r2SCAN gives Sc6RhCu5 (Cmmm) a ΔE_hull of 3 meV atom⁻¹, an E_coh of 4.49 eV per atom, an electronic density of states at the Fermi level N(EF) of 0.65 per eV per atom, a γ_bare of 18.5 mJ/(mol K²) and a mass per unit volume of 5.65 g/cm3.
r2SCAN gives ScCo4Sn2Ge4 (I-42m) a ΔE_hull of 86 meV atom⁻¹, an E_coh of 4.25 eV per atom, an electronic density of states at the Fermi level N(EF) of 0.44 per eV per atom, a γ_bare of 11.3 mJ/(mol K²), a mass per unit volume of 7.68 g/cm3 and an energy of formation including the spin-orbit interaction of -0.164 eV per atom.
r2SCAN predicts that Sc2CuAg (P4/mmm) has a ΔE_hull of 1 meV atom⁻¹, an E_coh of 3.97 eV per atom, an electronic density of states at the Fermi level N(EF) of 0.65 per eV per atom, a γ_bare of 6.16 mJ/(mol K²) and a mass per unit volume of 5.89 g/cm3.
r2SCAN predicts that Au5Sn with Ni substituted for 4 of the 20 Au atoms and Zn for 2 of the 4 Sn atoms has a volume change on formation from the elements of -2.65 %, an enthalpy of formation of -0.0267 eV/atom and an energy relative to competing phases of 0.079 eV/atom.